## EuPt4Hg (F-43m), 151Eu Mössbauer spectrum
r²SCAN results
isomeric shift of Eu referred to EuF$_3$: -6.0 mm/s

## EuHfF$_7$ (#4), 151Eu nuclear gamma resonance (NGR) spectrum
r²SCAN results
isomeric shift of Eu referred to EuF$_3$: 1.9 mm/s